Computed values

La4N3 [R-3m]
functional: r2SCAN+rVV10
number of interstitial electrons per formula unit: 0.15

Mg4Zn7 [C2/m]
functional: r²SCAN
number of interstitial electrons per formula unit: 0.18